With r2SCAN, we obtain for SrPtZn in Pnma a density of states at the Fermi level of 0.30 per eV per atom.
With r2SCAN, we obtain for SrCu$_{4}$Sb$_{2}$ in P4$_{2}$/mnm a density of states at the Fermi level of 0.27 per eV per atom.
Calculations on Mn$_{5}$SiB$_{2}$ in I4/mcm with r2SCAN yield a density of states at the Fermi level of 0.52 per eV per atom.
With r2SCAN, we obtain for La$_{3}$RhGa$_{3}$Si$_{2}$ in P-62m a density of states at the Fermi level of 0.34 per eV per atom.